DFT results

With r²SCAN, we obtain for intermetallic TiTa2Nb [P4/mmm] a resistivity times mean free path along worst axis of 7.85 ×10⁻¹⁶ Ω m².

Calculations on intermetallic Ca2Pd3Au [R-3m] with r²SCAN yield a resistivity times mean free path along worst axis of 19.7 ×10⁻¹⁶ Ω m².

Calculations on Pd3SbAs [C2/m] with r²SCAN yield a resistivity times mean free path along worst axis of 29.5 ×10⁻¹⁶ Ω m².

Calculations on CaHfAsP [R3m] with r²SCAN yield a resistivity times mean free path along worst axis of 90.9 ×10⁻¹⁶ Ω m².

With r²SCAN, we obtain for MgAu6Ge (magnesium gold germanide) [P4/mmm] a resistivity times mean free path along worst axis of 13.1 ×10⁻¹⁶ Ω m².

With r²SCAN, we obtain for CaNi6As4 (calcium nickel arsenide) [P-6m2] a resistivity times mean free path along worst axis of 17.1 ×10⁻¹⁶ Ω m².

Calculations on intermetallic Sr3Ni2 [Cmmm] with r²SCAN yield a resistivity times mean free path along worst axis of 45.8 ×10⁻¹⁶ Ω m² and a spin polarisation of current of -15 %.

With r²SCAN, we obtain for Li2BaMg2Si2 (lithium barium magnesium silicide) [R-3m] a resistivity times mean free path along worst axis of 313 ×10⁻¹⁶ Ω m².